DFT results

| formula | space group | theory | result |
|---|---|---|---|
| MnN₄VZn₃ | P4̄3m, cubic | r²SCAN | volume of the unit cell 114.2 Å³; number of atoms in the cell 9 |
| AgRe₃ | Cmmm, orthorhombic | r²SCAN | volume of the unit cell 124.0 Å³; number of atoms in the cell 8 |
| Na2HgSnS4 | I-4 | r²SCAN | volume of the unit cell (16 atoms) 431.5 Å³; volume per atom 26.97 Å³ |
| YWFe11 | Imm2 | r²SCAN | volume of the unit cell 347.1 Å³; number of atoms in the cell 26 |